At the DFT (r2SCAN) level, the CaFe$_4$Al$_8$(100) surface (space group I4/mmm) shows a surface energy per unit area of 1.53 J/m².